Task: estimate the DFT (r2SCAN) result for Sc₃NbN₄ [P3̄m1].
Answer: atomic volume 11.2 Å3/atom

Task: estimate the hybrid DFT (HSE06) result for YbRu₂Si₂ [I4/mmm].
Answer: density of electronic states g(E) within roughly 0.4 eV on either side of the Fermi level 0.448 states/eV per atom

Task: estimate the DFT (r2SCAN) result for Sr₂BiMnS₅ [Cmc2₁].
Answer: absolute value of eQV_zz/h at the manganese nucleus 69.7 MHz and highest NQR transition frequency for Mn 19.8 MHz

Q: What does r2SCAN+rVV10 give for La5Sb4As [I4/mmm]?
A: The interband imaginary permittivity ε″ at 0.5 eV is 7.1, the interband imaginary permittivity ε″ at 0.75 eV is 11, the interband imaginary permittivity ε″ at 1 eV is 11, the interband imaginary permittivity ε″ at 1.25 eV is 11, the interband imaginary permittivity ε″ at 1.5 eV is 11 and the interband imaginary permittivity ε″ at 2 eV is 8.6.

Q: What does DFT (r2SCAN) give for Y4RuBi [C2/c]?
A: The stiffness coefficient c11 is 84.8 GPa, the stiffness coefficient c12 is 23.6 GPa, the stiffness coefficient c13 is 30.5 GPa, the stiffness coefficient c22 is 85.2 GPa, the stiffness coefficient c23 is 32.6 GPa and the stiffness coefficient c33 is 93.3 GPa.

Q: What does r2SCAN+rVV10 give for AgInGeSe₄ [I4̄]?
A: The averaged Ag self-IFC is 52 N/m, the averaged In self-IFC is 140 N/m, the averaged Ge self-IFC is 208 N/m and the averaged Se self-IFC is 124 N/m.

Q: What does r2SCAN+rVV10 give for Pd₃ZnIn₄ [Im3̄m]?
A: The magnetization M is 0.00 μB/atom.

Task: estimate the DFT (r2SCAN) result for Sr₂CaAl₂Ge₂ [Immm].
Answer: volume-specific absorption cross-section σ_abs/V of a small sphere in H₂O (400–700 nm) 12 μm²/μm³ and volume-specific absorption cross-section σ_abs/V of a small sphere in H₂O (700–1350 nm) 3.5 μm²/μm³

Q: What does DFT (r2SCAN) give for Tl₆MoO₁₂ [R3̄]?
A: The m_e* (∥ ab) is 0.20 m_e and the m_e* along c is 0.18 m_e.

Task: estimate the r2SCAN+rVV10 result for La₃AsS₆ [Cmc2₁].
Answer: m_e* 2.00 m_e

Q: What does r2SCAN+rVV10 give for recoil-free γ-ray resonance absorption by antimony-121 in CsAu₂SbSe₄ [I222]?
A: The Sb isomer shift δ (vs. InSb) is 0.41 mm/s, the Sb quadrupole interaction eQV_zz is -0.88 mm/s, the main component V_zz of the EFG tensor at Sb is 2.00 ×10²¹ V/m² and the (V_xx − V_yy)/V_zz at the Sb site is 0.31.

Q: What does r2SCAN+U+rVV10 give for CsUVCl₆ [P312]?
A: The μ_U is 2.68 μB and the μ_V is -2.49 μB.